Calculated properties

Formula & Symmetry & Functional & Remark & Magnetization M [Bohr magnetons per atom] \\
\hline
MgSnAsP & Cc & HSE06 & - & 0.0 \\
YMnGa & P4/nmm & r2SCAN & - & 0.0 \\
V5RhPt4 & P4/mmm & r2SCAN & - & 0.0 \\
Fr2KZnF6 & Fm-3m & r2SCAN & - & 0.1 \\
Rb2MgPu2S6 & C2/m & r2SCAN+rVV10 & - & 0.7 \\
Sc3IrO & R-3c & r2SCAN & - & 0.1 \\
CaCuSi3 & Cmmm & r2SCAN & - & 0.0 \\
CaNi(CO3)2 & R-3 & r2SCAN+U & - & 0.2 \\
PuH2Br6 & C2/c & r2SCAN+rVV10 & - & 0.0 \\
Tl4CrI6 & P4/mnc & r2SCAN+U+rVV10 & - & 0.4 \\
RbLi2Te & R3m & r2SCAN+rVV10 & - & 0.0 \\
ZrMoN2 & Pnma & HSE06 & - & 0.0 \\
HfMnGa & P6_3/mmc & r2SCAN & - & 0.0 \\
Sc5As2Se & Pnma & r2SCAN & - & 0.0 \\
Mg3GaN3 & R3m & r2SCAN & - & 0.0 \\
Co2BeB2 & Cmmm & r2SCAN & - & 0.0 \\
Ti6ZnSb & P-6m2 & r2SCAN & the magnetic order is undecided & 0.0 \\
LaCeSi3 & Cmcm & r2SCAN & - & 0.0 \\
Nb3Ir5 & Cmmm & r2SCAN & - & 0.0 \\
RbMn3O8 & C2/m & r2SCAN+U & - & 0.0 \\
Ti6MnFe5 & Cmmm & r2SCAN & - & 0.0 \\
Na3WH8 & I-42m & r2SCAN & - & 0.0 \\
SbAs & P2/m & r2SCAN & - & 0.0 \\
Ti6IrPd5 & Immm & r2SCAN & - & 0.0 \\